{"compound": "Ag (111) (Fm-3m)/ZnS (110) (F-43m) stack, lattice match 3", "method": "r2SCAN+rVV10", "shortest film–substrate distance [angstrom]": 2.51, "interface dipole potential step ΔV [eV]": -0.422}
{"compound": "Sc3Pd4Zn2", "space_group": "C2/m", "method": "r2SCAN meta-GGA", "ΔHf [eV/atom]": -0.77}
{"compound": "Ge8 Pd21", "space_group": "I4_1/a", "method": "r2SCAN meta-GGA", "remark": "without LO-TO splitting", "highest phonon wavenumber at q = 0 (without LO–TO splitting) [cm⁻¹]": 244}
{"compound": "Ca1 F4 Mg1", "space_group": "C2/c", "method": "r2SCAN meta-GGA", "Frohlich constant for electrons": 4.06, "electron polaron binding energy [meV]": 243, "polaron effective mass m*p (electron) [m0]": 1.5, "Fröhlich electron-phonon coupling parameter for holes": 15.5, "average LO phonon energy [meV]": 56}